DFT results

DFT-PBEsol predicts that the cadmium cobalt fluoride CdCoF4 in Cmmm has a unit-cell volume of 159.2 Å³, a number of atoms in the cell of 12 and a volume per atom of 13.27 Å³.
DFT-r2SCAN predicts that the Co-Cu-Al compound CoCuAl2 in Cmme has a unit-cell volume of 194.2 Å³, a number of formula units Z of 4 and a volume per atom of 12.14 Å³.